With DFT-HSE06, we obtain for PtW₂Ti (Ama2, orthorhombic) a unit cell volume of 249.0 Å³ and a number of atoms in the cell of 16.
With DFT-r2SCAN, we obtain for TaNi6Sn (Pmm2) a unit cell volume (Z = 1) of 98.00 Å³.
With MS2, we obtain for Ca₂NH (calcium nitride hydride) (Fd3̄m, cubic) a unit cell volume (64 atoms) of 1014 Å³ and a volume per atom of 15.84 Å³.
Calculations on MnRa₂O₃ (Pnma, orthorhombic) with r²SCAN+U yield a unit cell volume of 458.6 Å³ and a number of atoms in the cell of 24.
With DFT-r2SCAN, we obtain for SnC (P63mc) a unit cell volume of 128.7 Å³ and a number of atoms in the cell of 8.
Calculations on fcc Fe (Fm-3m) with DFT-PBE (remark: not the ground state) yield a unit cell volume of 42.18 Å³ and a number of atoms in the cell of 4.
Calculations on gamma-cesium lead iodide with DFT-r2SCAN yield a unit cell volume (Z = 4) of 932.4 Å³.
With DFT-PBE, we obtain for fcc aluminum a unit cell volume (4 atoms) of 65.95 Å³.
With DFT-PBE, we obtain for Al₄In₄P₄Sb₃As (R3m, rhombohedral) a unit cell volume (hexagonal axes) of 1312 Å³ and a number of formula units Z of 3.
Calculations on TaZrB₂ (R3̄m, rhombohedral) with PET-MAD-S 1.6 (machine-learned potential) yield a unit cell volume (hexagonal axes, Z = 3) of 161.3 Å³.
Calculations on Ni₃KTeO₈ (R3̄, rhombohedral) with r²SCAN+U yield a unit cell volume (hexagonal axes) of 572.9 Å³ and a number of formula units Z of 3.
Calculations on hexagonal close-packed molybdenum with MACE-MPA-0 (machine-learned potential) yield a unit cell volume of 32.40 Å³ and a number of atoms in the cell of 2.